DFT results

r2SCAN run on orthorhombic strontium pyrotantalate (space group Cmcm) finished: unit cell volume = 616.4 Å³, number of atoms in the cell = 44, volume per atom = 14.01 Å³
PBEsol run on tetragonal TaSiC2 (space group P-4m2) finished: unit cell volume = 96.83 Å³, number of formula units Z = 2
r2SCAN run on cubic Nb12Mn3Sn (space group Fm-3) finished: unit cell volume = 1124 Å³, number of formula units Z = 4
PET-MAD-S 1.6 (machine-learned potential) run on rhombohedral HfPd4AuZn2 (space group R-3m) finished: unit cell volume (hexagonal axes) = 376.0 Å³, number of formula units Z = 3